{"formula": "Al5N2P3", "sg": "#160", "xc": "GAM", "unit-cell volume (hexagonal axes) [Å³]": 488.3, "number of formula units Z": 3}
{"formula": "Ba2CuTe3", "sg": "P-6", "xc": "PBE", "unit-cell volume (Z = 1) [Å³]": 287.8}